DFT (PBE) predicts that ScAl₂N₃ (space group I4̄m2) (remark: doubtful) has an orientationally averaged effective hole mass (harmonic average) of 1.812 mₑ.
r2SCAN+rVV10 predicts that Bi₂Pd₂Pt₇Te₆ (space group R3m) has a formation energy from the elements of -0.3 eV/atom.
DFT (r2SCAN) gives NiCl (space group Fm3̄m) an atomic volume of 15 Å³/atom.
DFT (r2SCAN) predicts that La₇Se₈ (space group Fm3̄m) has a modulus of rigidity (G) of 32 GPa and a tensile modulus of 82 GPa.